With PET-OMat-S (machine-learned potential), we obtain for GaB2As2Sb [Imm2, orthorhombic] a unit-cell volume of 218.4 Å³ and a number of formula units Z of 2.
Calculations on ZrTi2Al2 [P4/mbm, tetragonal] with r2SCAN+SOC yield a conventional cell volume (10 atoms) of 178.3 Å³.
With LAK, we obtain for AuRhSe2 [P6_3/mmc, hexagonal] a unit cell volume (8 atoms) of 186.5 Å³.
Calculations on AgTaO3 [R-3c] with r2SCAN yield a volume of the conventional unit cell (hexagonal axes, Z = 6) of 363.3 Å³.
Calculations on TaNbW5Mo [R3m, rhombohedral] with PET-OMat-S (machine-learned potential) yield a unit cell volume (hexagonal axes) of 397.7 Å³, a number of atoms in the cell of 24 and a volume per atom of 16.57 Å³.
With optPBE-vdW, we obtain for CuAu-type copper indium sulfide a unit cell volume (Z = 1) of 88.79 Å³.
With PBEsol, we obtain for HfTi2Cr [Immm, orthorhombic] a unit cell volume (8 atoms) of 130.5 Å³.
With r2SCAN+rVV10, we obtain for delafossite CuInO2 [R-3m] a cell volume (hexagonal axes, Z = 3) of 162.4 Å³.
With r2SCAN+rVV10, we obtain for C18H12CrF6 [P-1] a volume of the conventional unit cell of 358.2 Å³ and a number of atoms in the cell of 37.
With r2SCAN, we obtain for Zr2Re2OsZn [Cmcm, orthorhombic] a unit cell volume (24 atoms) of 404.6 Å³ and a volume per atom of 16.86 Å³.
With HSE06, we obtain for ZrTaTiWC4 [Cm, monoclinic] a volume of the conventional unit cell (16 atoms) of 174.8 Å³.
Calculations on ThOTe [P4/nmm] with rev-vdW-DF2 yield a unit-cell volume of 129.6 Å³ and a number of atoms in the cell of 6.